DFT results

Within r2SCAN+U, CrRbClF2 in Cmcm is found to have a net moment per formula unit of 0.00 μB.
Sr4SeS3 in C2/m was studied in DFT (r2SCAN), where its net moment per formula unit equals 0.00 μB.
Within r2SCAN+U+rVV10, AlNi2BiO6 in Pna21 is found to have a net moment per formula unit of 0.00 μB.
Within DFT (r2SCAN), CuMn2Zr3 in P4/mmm is found to have a net moment per formula unit of 4.72 μB.
Within DFT (r2SCAN), BaRhCu2Al2 in P4/nmm is found to have a net moment per formula unit of 0.00 μB.
Within PBE+U, Ni4CrLi3O8 in C2/m is found to have a net moment per formula unit of 8.99 μB.
scheelite-type ReAgO4 was studied in r2SCAN+rVV10, where its net moment per formula unit equals 0.00 μB.
CsTl3Br4 in R-3m was studied in r2SCAN+rVV10, where its net moment per formula unit equals 0.00 μB.
Within DFT (r2SCAN), α-NbBiO4 is found to have a net moment per formula unit of 0.00 μB.
Within BLYP, Rh2VSn in I4/mmm (remark: in its own antiferromagnetic order) is found to have a net moment per formula unit of 0.00 μB.
Within PBEsol+SOC, Cr5MgS8 in F-43m (remark: another spin order may be lower) is found to have a net moment per formula unit of 16.00 μB.
Within DFT (PBEsol), BaPdP2 in Cmcm is found to have a net moment per formula unit of 0.00 μB.
GaAl2Co9 in Immm was studied in hybrid DFT (HSE06) (remark: doubtful: the cell isn't fully relaxed; another spin order may be lower), where its net moment per formula unit equals 16.04 μB.